Simulation summary

Q: What does r²SCAN give for Ti3SnO in #221?
A: The distance to the convex hull is 92 meV/atom, the cohesive energy is 5.30 eV per atom, the density of states at the Fermi energy is 0.74 per eV per atom, the γ_band is 8.75 mJ/(mol K²), the D_calc is 6.21 g/cm^3 and the formation enthalpy with spin-orbit coupling is -1.274 eV per atom.